CuPt-ordered InGaSb2
functional: PBE
cell volume V (hexagonal axes): 405.0 Å³
number of formula units Z: 3
volume per atom: 33.75 Å³

AlScGa [P63/mmc]
functional: PET-OMat-S (machine-learned potential)
cell volume V: 109.8 Å³
number of formula units Z: 2
volume per atom: 18.29 Å³

TaZnGaMg [I-4m2]
functional: PBEsol
cell volume V (Z = 2): 128.8 Å³

Ga4PN3 [P-43m]
functional: r²SCAN
cell volume V (8 atoms): 107.2 Å³